DFT results

At the r2SCAN meta-GGA level, tetragonal Ba$_{2}$Pd$_{4}$AuSb$_{3}$ (space group P-4m2, no. 115) shows a spectral width of the indefinite-permittivity range of 0.00 eV and an average interband contribution to Im(ε) in the 800–2500 nm range of 24.

At the r2SCAN meta-GGA level, Sc2PtP (space group Amm2) shows a ħω_p (intraband, unscreened) of 3.44 eV, a minimum Drude plasma frequency over polarization directions of 2.55 eV, a lowest-energy plasmon of 15.33 eV, a solar absorptivity of the opaque material of 52 %, a daylight transmission at 10 nm thickness of 23 % and a spectral width of the indefinite-permittivity range of 0.26 eV.

At the mBJ level, monoclinic Na$_{3}$Mn$_{2}$BiO$_{6}$ (space group C2, no. 5) shows a net magnetic moment μ of 0.00 μ_B/atom.

According to Boltzmann equation in r2SCAN+rVV10, with Zn's mass set to 112.4, MgZnTe2 (space group P-4m2) (temperature: 300, mass of: Zn, mass: 112.4) has a coherence fraction κ$_{C}$/(κ$_{P}$ + κ$_{C}$) at 300 K from r2SCAN BTE calculations with one element's mass modified of 1.00 %, a r2SCAN BTE 4ph share of heat-carrying phonon scattering at T = 300 K with mass substitution on one element of 20.0 %, a phonon MFP at 50% κ$_{L}$ accumulation at 300 K from the r2SCAN BTE with the atomic mass of one element modified of 93.1 nm, a r2SCAN phonon thermal conductivity in the a direction at 300 K from Boltzmann transport theory with one element's mass artificially altered of 8.64 W m⁻¹ K⁻¹, a b-direction κ$_{ph}$ at 300 K from the Peierls–Boltzmann equation at the r²SCAN level, with one element assigned a different atomic mass of 8.64 W m⁻¹ K⁻¹ and a phonon thermal conductivity in the c direction at 300 K from the BTE with r2SCAN force constants and one element assigned a different mass of 7.00 W m⁻¹ K⁻¹.

According to Stillinger-Weber (force field), rhombohedral Hg$_{2}$Zn$_{4}$S$_{5}$Se (space group R3m, no. 160) (remark: without LO-TO splitting) has an ω$_{max}$(Γ) of 454 cm-1.

According to the study of adsorption in HSE06+D4 (starting from r2SCAN's structures), the (110) surface of AgCuZnSnTe4 (space group I-4) (slab: large) has a CO adsorption energy (HSE06+D4) of -0.64 eV.

At the r2SCAN+rVV10 level, niobium carbide (100) (Fm-3m) on lead sulfide (100) (Fm-3m) (remark: this method failed a lab check: work of separation) shows a work per unit area to separate the interface into two free surfaces of 0.72 J m⁻².

At the r2SCAN+rVV10 level, monoclinic SI$_{2}$O$_{6}$ (space group C2/c, no. 15) shows a shortest S–O bond length of 1.48 Å and a shortest I–O bond length of 1.97 Å.

At the r2SCAN meta-GGA level, hexagonal Zr$_{3}$Ti$_{3}$Ga$_{2}$Si (space group P-62m, no. 189) shows an electric field gradient V$_{zz}$ at Zr of -2.60 ×10²¹ V/m², a Zr quadrupolar asymmetry parameter η$_{Q}$ of 0.52, a magnitude of C$_{Q}$(Zr) of 11.1 MHz, a frequency of the uppermost Zr NQR line of 3.17 MHz, an electric field gradient V$_{zz}$ at Ti of 2.07 ×10²¹ V/m² and a Ti quadrupolar asymmetry parameter η$_{Q}$ of 0.53.

According to r2SCAN meta-GGA, monoclinic SrMoO$_{4}$ (space group P2$_{1}$/c, no. 14) (at a temperature of 300 K) has a κ$_{L}$ along a in a single 100 nm grain of 0.92 W m⁻¹ K⁻¹, an intragrain lattice thermal conductivity along b for a grain size of 100 nm of 0.96 W m⁻¹ K⁻¹ and a lattice thermal conductivity along the c axis within a single 100 nm grain of 0.98 W m⁻¹ K⁻¹.

At the r2SCAN meta-GGA level, monoclinic Ba$_{3}$Mg$_{7}$Ga$_{4}$ (space group C2/m, no. 12) shows a spectral position of the reflectivity minimum of 520 nm and a reflectivity at the dip wavelength of 54 %.

At the r2SCAN+rVV10 with HSE06 band edges level, a Mg vacancy defect in tetragonal ordered Mg$_{0.5}$Hg$_{0.25}$Zn$_{0.25}$Se (space group I-42m, no. 121) (Δμ at the growth limit of lowest defect ΔH$_{f}$) shows a formation energy ΔE$_{f}$ with the Fermi level at the center of the bandgap of 1.70 eV.

At the HSE06 hybrid DFT level, monoclinic FePd$_{2}$F$_{8}$ (space group C2/m, no. 12) shows a calculated band gap of 0.00 eV.

According to r2SCAN meta-GGA, ullmannite-type BiIrSe has a single-axis rms displacement u$_{rms}$ (Bi, 298 K) of 0.063 Å, a single-axis rms displacement u$_{rms}$ (Ir, 298 K) of 0.059 Å and a single-axis rms displacement u$_{rms}$ (Se, 298 K) of 0.064 Å.

At the r2SCAN meta-GGA level, pyrochlore Dy$_{2}$Ru$_{2}$O$_{7}$ shows a mean Ru spin magnetic moment including the spin polarization it induces of 1.86 μ_B.

At the r2SCAN with spin–orbit coupling level, orthorhombic Au$_{2}$GeS$_{3}$ (space group Cmc2$_{1}$, no. 36) shows a spin-orbit-induced spin splitting in the valence band of 0.00 meV and a spin-orbit-induced spin splitting in the conduction band of 6 meV.

At the r2SCAN+rVV10 level, C2/m NbAs2(001) on Pm-3m BaZrO3(110) shows a shortest film–substrate distance of 2.00 Å and an interfacial dipole energy of 1.09 eV.

At the r2SCAN+rVV10 level, Pb2InTe2Br (space group Cmcm) shows a volumetric mass density of 7.31 g/cm3, an E$_{hull}$ (compound itself excluded from the hull) of 53 meV atom⁻¹ and a cohesive energy per atom of 3.09 eV atom⁻¹.

At the r2SCAN+U level, Mn2Ti2O7 (space group C2/m) shows a m$_{e}$* of 1.80 mₑ.

According to HISS, the orthorhombic CuBiS$_{2}$(100) surface (space group Fdd2, no. 43) (d$_{slab}$ = 9.5 Å) has a calculated band gap of 1.78 eV. When bulk CuBiS2 (Pnma) is measured, the band gap is 1.65 eV.

At the PBE0 level, a pair made of a Ti atom occupying a Mg lattice site and an Al atom occupying a Mg lattice site in B1 MgO shows a binding energy of the complex for Al$_{\mathrm{Mg}}^{+1}$ + Ti$_{\mathrm{Mg}}^{+2}$ → (Al$_{\mathrm{Mg}}$–Ti$_{\mathrm{Mg}}$)$^{+3}$ (isolated defects minus complex) of -0.82 eV, a binding energy of the complex for Al$_{\mathrm{Mg}}^{+1}$ + Ti$_{\mathrm{Mg}}^{+1}$ → (Al$_{\mathrm{Mg}}$–Ti$_{\mathrm{Mg}}$)$^{+2}$ (isolated defects minus complex) of -0.39 eV and a binding energy of the complex for Al$_{\mathrm{Mg}}^{+1}$ + Ti$_{\mathrm{Mg}}^{0}$ → (Al$_{\mathrm{Mg}}$–Ti$_{\mathrm{Mg}}$)$^{+1}$ (isolated defects minus complex) of 0.01 eV.

At the r2SCAN meta-GGA level, tetragonal TaPd$_{6}$Pt (space group I4/mmm, no. 139) shows a Ta quadrupolar asymmetry parameter η$_{Q}$ of 0.00.

At the r2SCAN meta-GGA level, orthorhombic BaCaZnBi$_{2}$ (space group Cmc2$_{1}$, no. 36) shows a calculated minimum direct energy gap of 0.410 eV.

According to r2SCAN+U, the (11-20) surface of In3CrF6 (space group R-3) (ending in In over In, 4 F, In and F) has a μ$_{loc}$ (topmost Cr atoms) of 2.40 μ_B.